Calculated properties

TiTaMn2Ir2Al2 (P-4m2) | DFT (r2SCAN) | Fermi-level density of states g(E_F) in the presence of SOC: 0.06 per eV per atom | cohesive energy including spin-orbit coupling: 5.48 eV/atom
AgAu5Sb6 (C2/m) | DFT (r2SCAN) | Fermi-level density of states g(E_F) in the presence of SOC: 0.47 per eV per atom
SrAu5 (F-43m) | DFT (r2SCAN) | Fermi-level density of states g(E_F) in the presence of SOC: 0.28 per eV per atom
HfRhGa (P-62m) | DFT (r2SCAN) | Fermi-level density of states g(E_F) in the presence of SOC: 0.65 per eV per atom
Hf3RhPd2Ga3 (P-6) | DFT (r2SCAN) | Fermi-level density of states g(E_F) in the presence of SOC: 0.23 per eV per atom
KCeAuTe3 (P2_1/m) | r2SCAN+rVV10 | Fermi-level density of states g(E_F) in the presence of SOC: 0.78 per eV per atom
ScTi2Te4 (C2/m) | r2SCAN+rVV10 | Fermi-level density of states g(E_F) in the presence of SOC: 0.41 per eV per atom
Ta3FeAl2C (Fd-3m) | DFT (r2SCAN) | Fermi-level density of states g(E_F) in the presence of SOC: 0.24 per eV per atom | cohesive energy including spin-orbit coupling: 6.54 eV/atom
SrAu5Sn2 (Immm) | DFT (r2SCAN) | Fermi-level density of states g(E_F) in the presence of SOC: 0.35 per eV per atom
Sr12MgAu5 (Immm) | DFT (r2SCAN) | Fermi-level density of states g(E_F) in the presence of SOC: 0.87 per eV per atom
La3NiBi (Pnma) | r2SCAN+rVV10 | Fermi-level density of states g(E_F) in the presence of SOC: 0.29 per eV per atom
La2IrGe2 (C2/m) | DFT (r2SCAN) | Fermi-level density of states g(E_F) in the presence of SOC: 0.65 per eV per atom
Na4LiPa3S8 (R-3m) | DFT (r2SCAN) | Fermi-level density of states g(E_F) in the presence of SOC: 0.43 per eV per atom
Co3Ni2Pt3 (Immm) | DFT (r2SCAN) | Fermi-level density of states g(E_F) in the presence of SOC: 0.76 per eV per atom | cohesive energy including spin-orbit coupling: 4.90 eV/atom
Ni2HfGa (P63/mmc) | DFT (r2SCAN) | Fermi-level density of states g(E_F) in the presence of SOC: 0.57 per eV per atom
NaPu2Te3 (Immm) | r2SCAN+rVV10 | Fermi-level density of states g(E_F) in the presence of SOC: 1.18 per eV per atom
Ac4Si2Cl3 (P-3m1) | r2SCAN+rVV10 | Fermi-level density of states g(E_F) in the presence of SOC: 0.26 per eV per atom
Ti4GeC2Sb (P-6m2) | DFT (r2SCAN) | Fermi-level density of states g(E_F) in the presence of SOC: 0.50 per eV per atom
NiPtGa (P6_3/mmc) | DFT (r2SCAN) | Fermi-level density of states g(E_F) in the presence of SOC: 0.32 per eV per atom
Li2TiTaIr2Ga2 (P-4m2) | DFT (r2SCAN) | Fermi-level density of states g(E_F) in the presence of SOC: 0.81 per eV per atom
TaNbCrFe (P4mm) | DFT (r2SCAN) | Fermi-level density of states g(E_F) in the presence of SOC: 0.66 per eV per atom | cohesive energy including spin-orbit coupling: 5.45 eV/atom
Pd15AuIn4 (P4/mmm) | DFT (r2SCAN) | Fermi-level density of states g(E_F) in the presence of SOC: 0.68 per eV per atom
AgAuZn (P6_3/mmc) | DFT (r2SCAN) | Fermi-level density of states g(E_F) in the presence of SOC: 0.27 per eV per atom
Mn3AuN (Pm-3m) | DFT (r2SCAN) | Fermi-level density of states g(E_F) in the presence of SOC: 0.27 per eV per atom